DFT results

Q: What does PET-OMat-S (machine-learned potential) give for NiFeSi (space group No. 63) (remark: not the ground state)?
A: The unit cell volume is 132.4 Å³, the number of atoms in the cell is 12 and the volume per atom is 11.04 Å³.

Q: What does r2SCAN give for Co₂AcSi₂ (space group No. 14)?
A: The unit cell volume is 348.6 Å³ and the number of atoms in the cell is 20.

Task: estimate the r2SCAN result for Ti₃Hf (space group No. 63).
Answer: unit cell volume 297.7 Å³, number of atoms in the cell 16 and volume per atom 18.61 Å³

Task: estimate the PET-OMat-S (machine-learned potential) result for TaSi₇C₈ (space group No. 156).
Answer: unit cell volume (16 atoms) 175.4 Å³

Task: estimate the vdW-DF-cx result for RuMo (space group No. 221) (remark: doubtful).
Answer: unit cell volume 29.51 Å³, number of atoms in the cell 2 and volume per atom 14.76 Å³

Task: estimate the r2SCAN result for altaite (PbTe).
Answer: unit cell volume (8 atoms) 277.4 Å³

Q: What does PBEsol give for Sn₅Si₃ (space group No. 215)?
A: The unit cell volume is 230.3 Å³ and the number of formula units Z is 1.

Q: What does HSE06 give for InAl3As4 (space group Cm)?
A: The unit cell volume is 387.0 Å³, the number of formula units Z is 2 and the volume per atom is 24.19 Å³.

Q: What does r2SCAN give for Nb₂AcLaO₈ (space group No. 82)?
A: The unit cell volume is 353.5 Å³ and the number of atoms in the cell is 24.

Task: estimate the MACE-MPA-0 (machine-learned potential) result for B₃Sb₂As (space group No. 44).
Answer: unit cell volume (Z = 2) 201.8 Å³ and volume per atom 16.82 Å³

Task: estimate the PET-OMat-S (machine-learned potential) result for Ta₃Ge₂Si₄ (space group No. 5).
Answer: unit cell volume (18 atoms) 274.9 Å³ and volume per atom 15.27 Å³

Task: estimate the HSEsol result for cubic NiSe₂.
Answer: unit cell volume 215.3 Å³ and number of atoms in the cell 12

Task: estimate the HISS result for FeLa₂Ba (space group No. 160).
Answer: unit cell volume (hexagonal axes, Z = 3) 446.9 Å³

Q: What does mBEEF give for SrSiVSbO₈ (space group No. 143)?
A: The unit cell volume is 162.7 Å³, the number of atoms in the cell is 12 and the volume per atom is 13.56 Å³.

Task: estimate the PBEsol result for Co₈Mo₃Ti (space group No. 115).
Answer: unit cell volume (Z = 1) 140.7 Å³

Q: What does r2SCAN+rVV10 give for AgGe2SbTe4 (space group Cmmm)?
A: The unit cell volume (16 atoms) is 432.2 Å³ and the volume per atom is 27.01 Å³.

Q: What does SevenNet-l3i5 (machine-learned potential) give for PbCd₇S₇Se (space group No. 160)?
A: The unit cell volume (hexagonal axes, Z = 3) is 1326 Å³ and the volume per atom is 27.63 Å³.

Q: What does r2SCAN+rVV10 give for Ag₂SeO₃ (space group No. 147)?
A: The unit cell volume is 173.4 Å³ and the number of atoms in the cell is 12.

Q: What does SevenNet-0 (machine-learned potential) give for GaIn₂YN₄ (space group No. 6)?
A: The unit cell volume is 124.1 Å³ and the number of formula units Z is 1.

Q: What does PET-OMat-S (machine-learned potential) give for CuZr (space group Cm)?
A: The unit cell volume is 279.7 Å³ and the number of formula units Z is 8.

Task: estimate the r2SCAN result for Cu₂KF₇ (space group No. 139).
Answer: unit cell volume 229.8 Å³, number of atoms in the cell 20 and volume per atom 11.49 Å³

Task: estimate the r2SCAN result for FeAs4 (space group C2/m).
Answer: unit cell volume 181.1 Å³ and number of atoms in the cell 10

Q: What does PBEsol give for Pd3B2 (space group Imma)?
A: The unit cell volume (Z = 4) is 240.7 Å³.

Task: estimate the r2SCAN+rVV10 result for V₃NbO₁₀ (space group No. 115).
Answer: unit cell volume (14 atoms) 179.5 Å³